With r2SCAN+U+rVV10, we obtain for CoMnO4 (space group C2/m) a compression modulus of 77 GPa.